First-principles data

Task: estimate the r2SCAN+rVV10 result for MoP(10-11) [P-6m2] deposited on CuAlS2(101) [I-42d] (remark: this method failed a lab check: work of separation).
Answer: work of separation per unit area 1.47 J m⁻²

Task: estimate the r2SCAN+rVV10 result for GeF2(100) [P2_12_12_1] deposited on MgTiO3(01-12) [R-3], lattice match 2.
Answer: work of separation per unit area 1.22 J m⁻², minimum atom–atom distance between film and substrate 1.83 Å and interface dipole potential 0.623 eV

Task: estimate the r2SCAN+rVV10 result for P63/mmc MoSe2(0001) on R-3m Al4C3(0001).
Answer: work of separation per unit area 0.583 J m⁻², minimum atom–atom distance between film and substrate 2.83 Å and interface dipole potential 0.171 eV

Task: estimate the r2SCAN+rVV10 result for P21/m HfTe3(001) on P63mc InN(11-20) (remark: this method failed a lab check: work of separation).
Answer: work of separation per unit area 0.50 J m⁻²

Q: What does r2SCAN+rVV10 give for Sc2C(01-11) [P-3m1] deposited on Pr2O2Te(102) [I4/mmm] (remark: this method failed a lab check: work of separation)?
A: The work of separation per unit area is 1.01 J m⁻².

Task: estimate the r2SCAN+rVV10 result for Er2O2Se(01-11) [P-3m1] deposited on LaCuOSe(101) [P4/nmm].
Answer: work of separation per unit area 0.72 J m⁻², minimum atom–atom distance between film and substrate 2.37 Å and interface dipole potential 0.02 eV

Q: What does r2SCAN+rVV10 give for Ag2GeS3(110) [Cmc2_1] deposited on MgTa2O6(100) [P4_2/mnm]?
A: The work of separation per unit area is 0.746 J m⁻², the minimum atom–atom distance between film and substrate is 1.82 Å and the interface dipole potential is 0.0669 eV.

Q: What does r2SCAN+rVV10 give for Ag3Sn(001) [Pmmn] deposited on MoO2(100) [P4_2/mnm]?
A: The work of separation per unit area is 0.76 J m⁻², the minimum atom–atom distance between film and substrate is 2.14 Å and the Φ(Ag3Sn) − Φ(MoO2) is -1.78 eV.